{"compound": "Sc-Ru-Rh-In compound ScRuRhIn", "space_group": "Pmmm", "method": "r2SCAN", "resistivity at 300 K (a) [μΩ cm]": 9.2, "resistivity at 300 K (b) [μΩ cm]": 8.5, "resistivity at 300 K (c) [μΩ cm]": 8.0}
{"compound": "Ti-Co-Cu-In compound Ti5Co8Cu2In5", "space_group": "I4/m", "method": "r2SCAN", "remark": "the magnetic order is undecided", "magnetic moment [μB per atom]": 0.00}